Calculated properties

r²SCAN+rVV10 gives C4H9N3O2 (space group P21/c) an electrons per atom (filled shells, C 2p) of 2.4, a band centre from the valence band top (filled shells, C 2p) of -5.57 eV, an electrons per atom (filled shells, H 1s) of 0.6, a band centre from the valence band top (filled shells, H 1s) of -6.05 eV, an electrons per atom (filled shells, O 2p) of 4.7 and a band centre from the valence band top (filled shells, O 2p) of -2.80 eV.
r2SCAN meta-GGA gives CaIn2GaSn (space group Cmcm) an electrons per atom (filled shells, Ga 4p) of 1.9, a band centre from the Fermi level (filled shells, Ga 4p) of -2.99 eV, an electrons per atom (filled shells, Sn 5s) of 1.6, a band centre from the Fermi level (filled shells, Sn 5s) of -6.85 eV, an electrons per atom (filled shells, Sn 5p) of 2.8 and a band centre from the Fermi level (filled shells, Sn 5p) of -2.58 eV.
r²SCAN+rVV10 predicts that MgMo6Te6 (space group C2/m) has an electrons per atom (filled shells, Mo 4d) of 5.2, a band centre from the Fermi level (filled shells, Mo 4d) of -3.01 eV, an electrons per atom (filled shells, Te 5s) of 1.8, a band centre from the Fermi level (filled shells, Te 5s) of -11.87 eV, an electrons per atom (filled shells, Te 5p) of 4.4 and a band centre from the Fermi level (filled shells, Te 5p) of -3.45 eV.
r2SCAN meta-GGA predicts that Pd5Cu2Zn2 (space group Cm) has an electrons per atom (filled shells, Pd 4d) of 9.5, a band centre from the Fermi level (filled shells, Pd 4d) of -2.77 eV, an electrons per atom (filled shells, Cu 3d) of 9.8, a band centre from the Fermi level (filled shells, Cu 3d) of -2.40 eV, an electrons per atom (filled shells, Zn 3d) of 10 and a band centre from the Fermi level (filled shells, Zn 3d) of -7.26 eV.
r²SCAN+rVV10 gives K2InBiO (space group P21/m) an electrons per atom (filled shells, Bi 6s) of 1.7, a band centre from the valence band top (filled shells, Bi 6s) of -10.50 eV, an electrons per atom (filled shells, Bi 6p) of 3.8, a band centre from the valence band top (filled shells, Bi 6p) of -1.82 eV, an electrons per atom (filled shells, O 2p) of 5.2 and a band centre from the valence band top (filled shells, O 2p) of -2.48 eV.
r²SCAN+U predicts that In3NpBr6 (space group P21/c) has an electrons per atom (filled shells, Br 4p) of 5.3 and a band centre from the valence band top (filled shells, Br 4p) of -2.65 eV.
r2SCAN meta-GGA predicts that Sc3AsTe (space group P21/m) has an electrons per atom (filled shells, Sc 3d) of 1.9, a band centre from the Fermi level (filled shells, Sc 3d) of -2.00 eV, an electrons per atom (filled shells, As 4s) of 1.6, a band centre from the Fermi level (filled shells, As 4s) of -11.66 eV, an electrons per atom (filled shells, As 4p) of 4.1 and a band centre from the Fermi level (filled shells, As 4p) of -3.59 eV.
r2SCAN meta-GGA predicts that YHf3F15 (space group P-1) has an electrons per atom (filled shells, Y 4d) of 0.9, a band centre from the valence band top (filled shells, Y 4d) of -2.62 eV, an electrons per atom (filled shells, Hf 5d) of 1.4, a band centre from the valence band top (filled shells, Hf 5d) of -3.09 eV, an electrons per atom (filled shells, F 2p) of 5.6 and a band centre from the valence band top (filled shells, F 2p) of -1.81 eV.
r²SCAN+U+rVV10 predicts that Tl2VBr4F2 (space group I4/mmm) has an electrons per atom (filled shells, Tl 6s) of 2.0, a band centre from the valence band top (filled shells, Tl 6s) of -3.37 eV, an electrons per atom (filled shells, Tl 6p) of 0.6, a band centre from the valence band top (filled shells, Tl 6p) of -2.30 eV, an electrons per atom (filled shells, V 3d) of 3.0 and a band centre from the valence band top (filled shells, V 3d) of -3.47 eV.
r2SCAN meta-GGA predicts that La2MoO6 (space group I41/acd) has an electrons per atom (filled shells, O 2p) of 4.7 and a band centre from the valence band top (filled shells, O 2p) of -2.14 eV.
r2SCAN meta-GGA gives Nd5Co21B4 (space group P6/mmm) an electrons per atom (filled shells, Nd 5d) of 2.5, a band centre from the Fermi level (filled shells, Nd 5d) of -2.83 eV, an electrons per atom (filled shells, Co 3d) of 7.8, a band centre from the Fermi level (filled shells, Co 3d) of -2.44 eV, an electrons per atom (filled shells, B 2p) of 2.7 and a band centre from the Fermi level (filled shells, B 2p) of -3.99 eV.
r2SCAN meta-GGA predicts that Pd3Bi2Se2 (space group I213) has an electrons per atom (filled shells, Se 4p) of 4.4 and a band centre from the Fermi level (filled shells, Se 4p) of -3.62 eV.
r²SCAN+rVV10 predicts that Dy(OH)2Cl (space group P21/m) has an electrons per atom (filled shells, Cl 3p) of 5.5 and a band centre from the valence band top (filled shells, Cl 3p) of -1.47 eV.
r²SCAN+rVV10 gives C26H16F8P2 (space group P-1) an electrons per atom (filled shells, F 2p) of 5.3 and a band centre from the valence band top (filled shells, F 2p) of -6.49 eV.
r²SCAN+rVV10 predicts that Ba4GaN (space group C2/m) has an electrons per atom (filled shells, Ba 5p) of 6.0, a band centre from the Fermi level (filled shells, Ba 5p) of -14.15 eV, an electrons per atom (filled shells, Ga 4s) of 1.5, a band centre from the Fermi level (filled shells, Ga 4s) of -5.78 eV, an electrons per atom (filled shells, Ga 4p) of 2.9 and a band centre from the Fermi level (filled shells, Ga 4p) of -1.22 eV.
r²SCAN+U gives NaCaFe2Si4O12 (space group P1) an electrons per atom (filled shells, Fe 3d) of 5.9, a band centre from the valence band top (filled shells, Fe 3d) of -5.42 eV, an electrons per atom (filled shells, Si 3p) of 0.9, a band centre from the valence band top (filled shells, Si 3p) of -6.78 eV, an electrons per atom (filled shells, O 2p) of 5.2 and a band centre from the valence band top (filled shells, O 2p) of -4.98 eV.
r2SCAN meta-GGA predicts that RbIF8 (space group P4/nmm) has an electrons per atom (filled shells, Rb 4p) of 6.0, a band centre from the valence band top (filled shells, Rb 4p) of -6.26 eV, an electrons per atom (filled shells, I 5p) of 1.3, a band centre from the valence band top (filled shells, I 5p) of -6.16 eV, an electrons per atom (filled shells, F 2p) of 5.5 and a band centre from the valence band top (filled shells, F 2p) of -2.02 eV.
r2SCAN meta-GGA gives La4Cu2N (space group I4/mmm) an electrons per atom (filled shells, N 2p) of 3.9 and a band centre from the Fermi level (filled shells, N 2p) of -2.88 eV.
r2SCAN meta-GGA gives Ba3BiSn2O9 (space group P-3m1) an electrons per atom (filled shells, Sn 5s) of 0.6, a band centre from the Fermi level (filled shells, Sn 5s) of -7.69 eV, an electrons per atom (filled shells, Sn 5p) of 0.9, a band centre from the Fermi level (filled shells, Sn 5p) of -5.18 eV, an electrons per atom (filled shells, O 2p) of 5.1 and a band centre from the Fermi level (filled shells, O 2p) of -3.26 eV.
r²SCAN+rVV10 gives C11H12ClF3N2O2RuS (space group P-1) an electrons per atom (filled shells, C 2p) of 2.7, a band centre from the valence band top (filled shells, C 2p) of -5.77 eV, an electrons per atom (filled shells, O 2p) of 4.8, a band centre from the valence band top (filled shells, O 2p) of -3.93 eV, an electrons per atom (filled shells, S 3p) of 1.5 and a band centre from the valence band top (filled shells, S 3p) of -7.36 eV.
r2SCAN meta-GGA predicts that Y3Mg3PdPt2 (space group P-62m) has an electrons per atom (filled shells, Y 4d) of 2.2, a band centre from the Fermi level (filled shells, Y 4d) of -2.38 eV, an electrons per atom (filled shells, Pd 4d) of 9.6, a band centre from the Fermi level (filled shells, Pd 4d) of -3.47 eV, an electrons per atom (filled shells, Pt 5d) of 9.1 and a band centre from the Fermi level (filled shells, Pt 5d) of -3.54 eV.
r2SCAN meta-GGA predicts that SrInSn4 (space group F-43m) has an electrons per atom (filled shells, Sn 5p) of 2.6 and a band centre from the Fermi level (filled shells, Sn 5p) of -3.11 eV.
r2SCAN meta-GGA predicts that CrPt5Sb (space group P4/mmm) has an electrons per atom (filled shells, Sb 5p) of 3.2 and a band centre from the Fermi level (filled shells, Sb 5p) of -4.82 eV.
r²SCAN+rVV10 gives CsAcMgTe3 (space group P21/m) an electrons per atom (filled shells, Cs 5p) of 6.0, a band centre from the valence band top (filled shells, Cs 5p) of -7.98 eV, an electrons per atom (filled shells, Ac 6d) of 1.9, an electrons per atom (filled shells, Ac 5f) of 0.4, a band centre from the valence band top (filled shells, Ac 5f) of -1.81 eV and an electrons per atom (filled shells, Te 5s) of 1.8.